Calculated properties

Crystal  Space group  Case  Method  Remark  Result
(010)-oriented Mo2WTa surface  Imm2  9.0 Å film  r2SCAN meta-GGA  -  density of states within about 0.2 eV of the Fermi level 0.661 states/eV per atom
UNi2Al3  P6/mmm  -  rMS-RPBEl  not the ground state  density of states within about 0.2 eV of the Fermi level 1.090 states/eV per atom; spin polarisation near the Fermi level 60.28 %; largest spin moment on one atom 1.839 μB
RhCaSi  P4/nmm  -  GAM  -  density of states within about 0.2 eV of the Fermi level 0.526 states/eV per atom
SrPdP  I41md  -1.5% uniaxial strain along [100], other dimensions held  DFT-LDA  -  density of states within about 0.2 eV of the Fermi level 0.404 states/eV per atom; energy relative to the unstrained cell 1.967 meV/atom; uniaxial stress, positive in tension -2.074 GPa
(0001)-oriented Ni2Rh7 surface  P-31m  12.8 Å film  r2SCAN+rVV10  -  density of states within about 0.2 eV of the Fermi level 1.176 states/eV per atom; spin polarisation near the Fermi level -8.81 %; largest spin moment on one atom 1.071 μB
RuPd2Si4  R-3m  -  GGA-PBEsol  -  density of states within about 0.2 eV of the Fermi level 0.374 states/eV per atom
AlZnCa  P4/nmm  -  HSE06 hybrid DFT  -  density of states within about 0.2 eV of the Fermi level 0.425 states/eV per atom
germanium carbide  P3m1  -  DFT-LDA  -  density of states within about 0.2 eV of the Fermi level 0.193 states/eV per atom
SnInAu2  R3m  -  r2SCAN meta-GGA  -  density of states within about 0.2 eV of the Fermi level 0.356 states/eV per atom; mean Fermi velocity 10.78 10⁵ m/s